Computed values

NbSi2C3 (space group P3m1) was studied in rVV10, where its cell volume equals 67.39 Å³ and its number of atoms in the cell equals 6. Within r²SCAN+SOC, delta-Pd2Al3 is found to have a cell volume of 79.53 Å³ and a number of formula units Z of 1. Within PET-OMat-S (machine-learned potential), orthorhombic Hf-Ti-Cu compound Hf3TiCu6 (space group Amm2) is found to have a cell volume of 307.6 Å³ and a number of formula units Z of 2. Within PET-OMat-S (machine-learned potential), cubic Hf3VN4 (hafnium vanadium nitride) (space group Pm-3m) (remark: not the ground state) is found to have a cell volume (8 atoms) of 89.40 Å³.